Simulation summary

With r2SCAN+U, we obtain for trigonal CaUTaO₆ in P3̄1c, trigonal a volume of the conventional unit cell of 257.9 Å³, a number of formula units Z of 2 and a volume per atom of 14.33 Å³. With GGA-PBEsol, we obtain for cubic Ti₄N in Pm3̄m, cubic a unit cell volume (Z = 1) of 69.97 Å³.